Simulation summary

formula, symmetry, theory, remark, result
CH₃Cl, Cmc2₁, HSE06+D3, -, unit cell volume 245.0 Å³; number of formula units Z 4
Ti6GaGe, P-6m2, DFT (r2SCAN), -, unit cell volume (8 atoms) 128.2 Å³
CaAl₂As₂, R-3m, DFT-PBEsol, -, conventional cell volume (hexagonal axes) 344.9 Å³; number of atoms in the cell 15; volume per atom 22.99 Å³
La₂BePdO₆, R-3, DFT (r2SCAN), -, volume of the unit cell (hexagonal axes) 336.9 Å³; number of formula units Z 3
NaLi₂AcBi₂, P-3m1, DFT (r2SCAN), -, unit cell volume (Z = 1) 163.8 Å³; volume per atom 27.31 Å³
Li₇NbO₆, R3, r²SCAN+SOC, -, "unit cell volume (hexagonal axes, 42 atoms) 384.1 Å³"
Mn₄FePtNi₄, P4mm, DFT (r2SCAN), -, volume of the unit cell 126.6 Å³; number of atoms in the cell 10; volume per atom 12.66 Å³
SrNb₂Cu₂, I4/mmm, DFT (r2SCAN), -, unit-cell volume (Z = 2) 200.2 Å³
tetragonal CHN, -, rVV10, doubtful: two programs disagree under rVV10, unit cell volume (Z = 2) 75.96 Å³; volume per atom 12.66 Å³
YAgPb, P63/mmc, DFT-PBEsol, -, volume of the conventional unit cell 143.0 Å³; number of atoms in the cell 6
γ-TiAl, P4/mmm, vdW-DF-cx, -, unit cell volume 32.13 Å³; number of formula units Z 1
Rb₂PdCl₃I, Amm2, DFT-PBEsol, -, unit-cell volume (14 atoms) 475.6 Å³
CaZn₂GaAl, F222, MACE-MPA-0 (machine-learned potential), -, unit-cell volume 386.6 Å³; number of atoms in the cell 20
Sr2Pd6As, C2/m, DFT (r2SCAN), -, unit-cell volume (18 atoms) 343.8 Å³; volume per atom 19.10 Å³
HfZrTi2Nb2N6, Amm2, hybrid DFT (HSE06), -, volume of the conventional unit cell 255.6 Å³; number of atoms in the cell 24
TaMo₂ReS₈, Pmm2, r²SCAN+D3(BJ), -, unit cell volume (12 atoms) 216.8 Å³; volume per atom 18.07 Å³